Computed values

Task: estimate the PET-OMAD-S+D3(BJ) (machine-learned potential) result for Ge$_{2}$SiN$_{4}$ (space group Cc).
Answer: unit cell volume (Z = 4) 295.6 Å³ and volume per atom 10.56 Å³

Q: What does PBEsol give for zirconium molybdate (space group Pmn2$_{1}$)?
A: The unit cell volume is 396.2 Å³ and the number of atoms in the cell is 22.

Q: What does BLYP+D3(BJ) give for zinc silicon nitride (space group R3m)?
A: The unit cell volume (hexagonal axes, 12 atoms) is 127.7 Å³.

Q: What does r²SCAN give for the barium strontium titanium oxide BaSr$_{2}$Ti$_{3}$O$_{9}$ (space group P4/mmm)?
A: The unit cell volume (Z = 1) is 183.7 Å³ and the volume per atom is 12.25 Å³.

Q: What does HSE06 give for Zr$_{4}$CuGa intermetallic (space group I422)?
A: The unit cell volume (Z = 2) is 236.6 Å³.

Q: What does LAK give for KLiMg$_{2}$Bi$_{2}$ intermetallic (space group P4mm)?
A: The unit cell volume is 198.4 Å³ and the number of formula units Z is 1.

Q: What does r²SCAN give for Sc2AgAu3 (space group P4mm)?
A: The unit cell volume is 110.2 Å³ and the number of atoms in the cell is 6.

Q: What does LDA give for SbSAt (space group P21/m)?
A: The unit cell volume (Z = 2) is 197.4 Å³.

Q: What does PBEsol give for Al$_{6}$Sn$_{5}$ intermetallic (space group R$\bar{3}$c)?
A: The unit cell volume (hexagonal axes) is 1632 Å³ and the number of formula units Z is 6.

Q: What does HSE06 give for La$_{3}$Cd$_{2}$ intermetallic (space group I4/mmm)?
A: The unit cell volume is 324.6 Å³ and the number of formula units Z is 2.

Q: What does r²SCAN give for TbTm$_{3}$(PO$_{4}$)$_{4}$ (space group Cm)?
A: The unit cell volume is 557.8 Å³, the number of formula units Z is 2 and the volume per atom is 11.62 Å³.

Q: What does PET-OMAD-S (machine-learned potential) give for AgIn$_{5}$ intermetallic (space group P4/mmm)?
A: The unit cell volume is 141.9 Å³ and the number of atoms in the cell is 6.